PbAs2O6 [P-31m] by a fit to the RPA's screening (on r2SCAN's bands) => range-separation parameter μ 1.38 Å⁻¹
ordered In0.5Al0.5Sb [P-4m2] by a fit to the RPA's screening (on r2SCAN's bands) => range-separation parameter μ 1.12 Å⁻¹
matlockite-type BiOCl by a fit to the RPA's screening (on r2SCAN's bands) => range-separation parameter μ 1.30 Å⁻¹
ordered K0.5Na0.5TlCl3 [R3] by a fit to the RPA's screening (on r2SCAN's bands) => range-separation parameter μ 1.22 Å⁻¹
InZnPS [I2_12_12_1] by a fit to the RPA's screening (on r2SCAN's bands) => range-separation parameter μ 1.22 Å⁻¹